Simulation summary

| compound | space group | system | functional | V/N [Å³ per atom] |
|---|---|---|---|---|
| AsGaInSb | Pmm2, No. 25 | -3% uniaxial strain along [100] | MACE-MPA-0+D3(BJ) (machine-learned potential) | 28.2 |